DFT results

| compound | symmetry | system | method | remark | result |
|---|---|---|---|---|---|
| aluminum nitride | - | boron-lithium pair (B(Al)–Li(Al)) | DFT-HSE06 | the host may rearrange around B_Al–Li_Al(+2); the host may rearrange around B_Al–Li_Al(+1) | (2+/1+) thermodynamic transition level above the valence band edge 0.35 eV; (2+/1+) thermodynamic transition level below the conduction band edge 5.25 eV |
| cubic Y2O3 | Ia-3 | Ca on Y's site next to a vacancy of O | DFT-HSE06 | shallow levels aren't counted | upper limit of the stable charge-state range 1 e; most negative thermodynamically stable charge state -1 e |
| Na6OS2 | P-3m1 | - | DFT-PBEsol | - | calculated minimum vertical band gap 1.771 eV |
| tetragonal potassium azide | #140 | - | B3LYP | - | calculated minimum direct energy gap 5.78 eV |
| HfNbMoAu | #129 | - | DFT-r2SCAN | - | net spin moment 0.00 μ_B/atom |
| CrTi₂O₅ | #63 | - | r2SCAN+U | - | calculated energy band gap 0.51 eV |
| GeSeS | #24 | - | the study of doping limits (r2SCAN, against HSE06's band edges) | - | Fermi-level limit for hole doping, measured upward from the top of the valence band 0.16 eV; n-type dopability limit below the conduction-band minimum (CBM) 0.24 eV; lower of the n-type and p-type doping limits 0.16 eV |
| Pb₃Bi(PO₄)₃ | #9 | - | PBE+D3 | - | ΔHf -1.94 eV per atom |
| LaAm₅N₆ | #12 | - | DFT-r2SCAN | - | μ_0M_s 1.81 T; DOS spin polarization at EF 100 % |
| MgCrSF₅ | #2 | - | r2SCAN+U | - | electron effective mass m* 1.80 m₀ |
| LaFe₄Ge₆ | #121 | - | DFT-r2SCAN | - | ρλ along the worst axis 328 ×10⁻¹⁶ Ω m² |
| BaAg₂Cl₈ | #97 | - | DFT-PBEsol | - | lowest optical phonon frequency at Γ (imaginary shown as negative) 31.56 cm^-1 |
| Sr₂Pd(OH)₈ | #14 | - | r2SCAN+SOC | - | band gap Eg including spin-orbit coupling (r2SCAN) 2.58 eV |
| bismuth metaphosphate | #14 | T = 300 K | DFT-r2SCAN | - | lattice thermal conductivity κL of an individual 100 nm crystallite along the a axis 1.1 W m⁻¹ K⁻¹; grain-interior phonon thermal conductivity parallel to b at 100 nm grain size 1.6 W m⁻¹ K⁻¹; lattice thermal conductivity κL of an individual 100 nm crystallite along the c axis 1.1 W m⁻¹ K⁻¹ |
| C15H18FeLiN | P-1 | - | r2SCAN+rVV10 | - | ΔHf -0.03 eV per atom |
| Sr₂CrNbO₆ | #12 | - | r2SCAN+U | - | energy above hull (E_hull) 0.0 meV atom⁻¹; density 5.63 g/cm3 |